Computed values

We ran r²SCAN on cubic PbPaF6 (Fm-3m) and found that its site-resolved magnetic moment (Pa) is 0.80 μ_B.